Sr<sub>11</sub>Ru<sub>10</sub>O<sub>33</sub> (P-1) by DFT-r2SCAN => elastic shear modulus 81 GPa, Young's modulus E 208 GPa